compound	space group	theory	ΔVZP/V_static [% of volume]	average atomic volume at 300 K [Å³/atom]	density ρ at T = 300 K [g/cm3]	static bulk modulus [GPa]	modulus of hydrostatic compression at a temperature of 0 K [GPa]	modulus of hydrostatic compression at a temperature of 300 K [GPa]
SrNi2P4	Fddd	r²SCAN	0.67	16.89	4.62	110	107	104
ordered TiGe0.25Si0.75	P21/m	r²SCAN	0.58	15.19	4.76	148	146	143